Simulation summary

| Compound | Space group | Theory | Result |
|---|---|---|---|
| delafossite CoPdO₂ | - | vdW-DF2 | unit cell volume (hexagonal axes) 136.5 Å³; number of formula units Z 3 |
| Au₄Cs₆BrCl | I4/mmm | r2SCAN meta-GGA | volume of the conventional unit cell 931.8 Å³; number of atoms in the cell 24; volume per atom 38.82 Å³ |
| rock-salt yttrium bismuthide | - | MACE-MPA-0 (machine-learned potential) | cell volume 256.0 Å³; number of atoms in the cell 8; volume per atom 32.00 Å³ |
| Ta₄C₅ | I4/m | DFT (PBE) | conventional cell volume (Z = 2) 218.4 Å³ |